DFT results

| formula | symmetry | theory | result |
|---|---|---|---|
| rubidium uranium neptunium oxide Rb₂U₃NpO₁₂ | R-3m | HSE06 hybrid DFT | computed minimum direct band gap 1.94 eV |
| lead manganese iridium oxide PbMnIrO₆ | P-31c | r2SCAN+U shifted to the HSE06 gap | computed onset–gap separation (E_onset − E_gap) 0.38 eV; photon energy hν at the 10 per micron onset of direct absorption 1.35 eV; maximum theoretical PV efficiency for a 0.5-micrometer-thick absorber (direct absorption only) 17.0 % |